First-principles data

formula & symmetry & functional & unit cell volume [Å³] & number of atoms in the cell & volume per atom [Å³] \\
\hline
monoclinic In₃BP₂As₂ & Cm & GFN1-xTB (tight binding) & 364.9 & 16 & 22.81 \\